r2SCAN run on Ag1 Cl5 Cs2 Pd1 (P4/mmm) finished: ρ_calc = 4.04 g/cc, E_hull (compound itself excluded from the hull) = -13 meV atom⁻¹, atomization energy per atom = 3.09 eV per atom
r2SCAN+rVV10 run on HgMnS2 (I-42d) finished: ρ_calc = 5.74 g/cc, E_hull (compound itself excluded from the hull) = 24 meV atom⁻¹, atomization energy per atom = 3.24 eV per atom
r2SCAN run on B13C2 (R-3m) finished: ρ_calc = 2.46 g/cc, atomization energy per atom = 6.47 eV per atom, DOS at E_F = 0.221 per eV per atom [experiment: B6.5C (alloy, R-3m): density = 2.44 g/cm³ (X-ray)]
rev-vdW-DF2 run on Ca1 Cl2 O4 Ti2 (I4/mmm) finished: ρ_calc = 2.95 g/cc, E_hull (compound itself excluded from the hull) = 184 meV atom⁻¹
r2SCAN run on N4 O1 Si4 (Pmm2) finished: ρ_calc = 2.75 g/cc, E_hull (compound itself excluded from the hull) = 98 meV atom⁻¹, atomization energy per atom = 5.94 eV per atom
r2SCAN+rVV10 run on KSr2NF2 (P-3m1) finished: ρ_calc = 3.98 g/cc, E_hull (compound itself excluded from the hull) = 2 meV atom⁻¹, atomization energy per atom = 4.30 eV per atom
r2SCAN run on H5 La1 Pt1 Sr1 (P-6m2) finished: ρ_calc = 6.08 g/cc, E_hull (compound itself excluded from the hull) = 103 meV atom⁻¹, atomization energy per atom = 3.51 eV per atom
r2SCAN run on K2 Pb2 Te3 (R3) finished: ρ_calc = 5.35 g/cc, atomization energy per atom = 2.83 eV per atom
r2SCAN run on Nb2 S4 Zn1 (F-43m) finished: ρ_calc = 4.72 g/cc, E_hull (compound itself excluded from the hull) = 130 meV atom⁻¹, atomization energy per atom = 4.85 eV per atom, DOS at E_F = 0.30 per eV per atom
r2SCAN run on Ge1 Sn1 Y1 (Cmcm) finished: ρ_calc = 6.50 g/cc, E_hull (compound itself excluded from the hull) = -11 meV atom⁻¹, atomization energy per atom = 4.43 eV per atom, DOS at E_F = 0.40 per eV per atom
r2SCAN run on Cs5 F29 Hg6 Sn5 (P2/m) finished: ρ_calc = 5.70 g/cc, E_hull (compound itself excluded from the hull) = 18 meV atom⁻¹, atomization energy per atom = 3.57 eV per atom
r2SCAN+rVV10 run on Na2CuP (Cmcm) finished: ρ_calc = 3.05 g/cc, E_hull (compound itself excluded from the hull) = -39 meV atom⁻¹, atomization energy per atom = 2.94 eV per atom
r2SCAN run on C2 F1 Gd4 N1 (R-3m) finished: ρ_calc = 8.52 g/cc, E_hull (compound itself excluded from the hull) = 27 meV atom⁻¹, atomization energy per atom = 6.00 eV per atom, DOS at E_F = 0.04 per eV per atom
r2SCAN run on Be6 Cr6 Hf1 (Immm) finished: ρ_calc = 6.00 g/cc, E_hull (compound itself excluded from the hull) = 174 meV atom⁻¹, atomization energy per atom = 3.86 eV per atom, DOS at E_F = 0.50 per eV per atom
PBEsol run on cubic rhenium trioxide (Pm-3m), -1.2% equibiaxial strain in (001) finished: ρ_calc = 7.559 g/cc, mean nearest-neighbour distance = 1.857 angstrom, shortest Re nearest-neighbour distance = 1.851 angstrom, maximum distance from Re to its first-shell neighbors = 1.877 angstrom, (001) out-of-plane strain = 0.207 % [experiment: unstrained ReO3 (Pm-3m): density = 7.4 g/cm³]
r2SCAN run on La1 Os1 (P6₃/mmc) finished: ρ_calc = 10.45 g/cc, E_hull (compound itself excluded from the hull) = -32 meV atom⁻¹, atomization energy per atom = 6.20 eV per atom, DOS at E_F = 0.40 per eV per atom
PBE run on As1 Ba1 Ge1 Mn2 (P4/mmm) finished: ρ_calc = 5.99 g/cc, E_hull (compound itself excluded from the hull) = 52 meV atom⁻¹, atomization energy per atom = 3.73 eV per atom, DOS at E_F = 0.32 per eV per atom
r2SCAN+rVV10 run on Al1 Ca3 Sb3 (Pnma) finished: ρ_calc = 4.15 g/cc, E_hull (compound itself excluded from the hull) = -12 meV atom⁻¹, atomization energy per atom = 3.70 eV per atom [experiment: density = 4.14 g/cm³ (orthorhombic, calculated from X-ray cell)]
r2SCAN run on Cu1 S3 Ta1 (Pnma), spin-unpolarized finished: ρ_calc = 5.68 g/cc, atomization energy per atom = 5.06 eV per atom
r2SCAN run on Br4 K1 Li3 (I-42m) finished: ρ_calc = 2.92 g/cc, E_hull (compound itself excluded from the hull) = 46 meV atom⁻¹, atomization energy per atom = 3.12 eV per atom
r2SCAN+rVV10 run on Au1 Ba2 Bi1 (Fm-3m) finished: ρ_calc = 7.97 g/cc, E_hull (compound itself excluded from the hull) = 24 meV atom⁻¹, atomization energy per atom = 3.73 eV per atom
r2SCAN run on O6 Sr2 Ti1 Zr1 (P2₁/c) finished: ρ_calc = 5.28 g/cc, E_hull (compound itself excluded from the hull) = 13 meV atom⁻¹, atomization energy per atom = 6.61 eV per atom
r2SCAN run on K2GeO2F2 (I4/mmm) finished: ρ_calc = 3.92 g/cc, E_hull (compound itself excluded from the hull) = 145 meV atom⁻¹, atomization energy per atom = 4.18 eV per atom
r2SCAN+rVV10 run on Bi1 Sb1 Te1 (P4/nmm) finished: ρ_calc = 7.55 g/cc, E_hull (compound itself excluded from the hull) = 70 meV atom⁻¹, atomization energy per atom = 2.70 eV per atom, DOS at E_F = 0.18 per eV per atom